{"compound": "TiNiRuGa", "space_group": "F-43m", "method": "r2SCAN", "volume of the unit cell [Å³]": 212.5, "number of atoms in the cell": 16, "volume per atom [Å³]": 13.28}
{"compound": "PbTi2HfO6", "space_group": "P4/mmm", "method": "PBE", "volume of the unit cell [Å³]": 117.6, "number of atoms in the cell": 10, "volume per atom [Å³]": 11.76}